r2SCAN+U run on monoclinic K3FeO3 (C2/m, No. 12) finished: E(trial's own order) − E(lowest order found, collinear or not) = 0.0 meV per magnetic atom, noncollinear stabilization energy with the crystal structure held fixed = 0.0 meV per magnetic atom, E(lowest collinear) − E(noncollinear) = 0.0 meV per magnetic atom, energy gain of noncoplanar order over the lowest coplanar or collinear state = 0.0 meV per magnetic atom, ΔE = E(FM) − E(lowest order, noncollinear included) = 51 meV per magnetic atom, magnetisation μ₀M with spins free to rotate = 0.00 T